Computed values

Task: estimate the r2SCAN result for NiF3 (R-3, #148).
Answer: shear modulus 49 GPa and elastic modulus (E) 116 GPa

Q: What does r2SCAN give for LaZnAl (C2/m)?
A: The shear modulus is 40.0 GPa, the elastic modulus (E) is 96.9 GPa, the ν is 0.21, the crystallographic density Dx is 5.55 g/cc, the bulk modulus B is 55.3 GPa and the universal anisotropy index A^U is 0.61.

Task: estimate the r2SCAN result for Nb4AuC2Se (P-6m2, #187).
Answer: shear modulus 85.0 GPa, elastic modulus (E) 221 GPa, ν 0.30, crystallographic density Dx 9.38 g/cc, bulk modulus B 180 GPa and universal anisotropy index A^U 0.74

Q: What does r2SCAN give for La2BiRhO6 (P2_1/c, #14)?
A: The shear modulus is 47.4 GPa, the elastic modulus (E) is 129 GPa, the ν is 0.36, the crystallographic density Dx is 7.93 g/cc, the bulk modulus B is 156 GPa and the universal anisotropy index A^U is 0.94.

Task: estimate the r2SCAN result for MgFeSn4 (I4/mcm, #140).
Answer: shear modulus 36.8 GPa, elastic modulus (E) 90.6 GPa, ν 0.23, crystallographic density Dx 6.94 g/cc, bulk modulus B 55.9 GPa and universal anisotropy index A^U 0.18

Q: What does r2SCAN give for YHS (P-6m2, #187)?
A: The shear modulus is 74 GPa and the elastic modulus (E) is 177 GPa.

Task: estimate the r2SCAN+rVV10 result for CuTe2Br (P2_1/c, #14).
Answer: shear modulus 12.1 GPa, elastic modulus (E) 30.7 GPa, ν 0.27, crystallographic density Dx 5.74 g/cc, bulk modulus B 20.9 GPa and universal anisotropy index A^U 1.9

Task: estimate the r2SCAN result for Sc5Pt2Bi (I4/mcm).
Answer: shear modulus 17 GPa and elastic modulus (E) 46 GPa

Q: What does r2SCAN give for Y4RhS3 (Cmmm, #65)?
A: The shear modulus is 43.9 GPa, the elastic modulus (E) is 112 GPa, the ν is 0.28, the crystallographic density Dx is 5.24 g/cc, the bulk modulus B is 83.7 GPa and the universal anisotropy index A^U is 0.57.

Q: What does r2SCAN give for TaRe2C2 (R-3m)?
A: The shear modulus is 224 GPa and the elastic modulus (E) is 561 GPa.

Q: What does r2SCAN give for PdPtZn (Cmmm, #65)?
A: The shear modulus is 56.6 GPa, the elastic modulus (E) is 155 GPa, the ν is 0.37, the crystallographic density Dx is 14.1 g/cc, the bulk modulus B is 194 GPa and the universal anisotropy index A^U is 2.4.

Q: What does r2SCAN give for HfFe3 (P6_3/mmc, #194)?
A: The shear modulus is 91 GPa and the elastic modulus (E) is 230 GPa.

Task: estimate the r2SCAN result for LaY2Co4Ga2 (C2/m, #12).
Answer: shear modulus 33.0 GPa, elastic modulus (E) 87.6 GPa, ν 0.33, crystallographic density Dx 6.78 g/cc, bulk modulus B 82.5 GPa and universal anisotropy index A^U 1.3

Q: What does r2SCAN+rVV10 give for Sr19In8N7 (Fm-3m, #225)?
A: The shear modulus is 26.8 GPa, the elastic modulus (E) is 66.3 GPa, the ν is 0.23, the crystallographic density Dx is 4.73 g/cc, the bulk modulus B is 41.7 GPa and the universal anisotropy index A^U is 0.00.

Task: estimate the r2SCAN result for CaPd2P2 (I4/mmm, #139).
Answer: shear modulus 51.2 GPa, elastic modulus (E) 135 GPa, ν 0.32, crystallographic density Dx 6.28 g/cc, bulk modulus B 121 GPa and universal anisotropy index A^U 0.30

Task: estimate the r2SCAN result for SrMgGa2Al2 (P-3m1, #164).
Answer: shear modulus 27.8 GPa, elastic modulus (E) 70.2 GPa, ν 0.26, crystallographic density Dx 3.91 g/cc, bulk modulus B 48.9 GPa and universal anisotropy index A^U 0.44